DFT results

ScTaN2 (space group P63/mmc)
functional: DFT-r2SCAN
density: 9.83 g/cm3
cohesive energy per atom: 7.26 eV per atom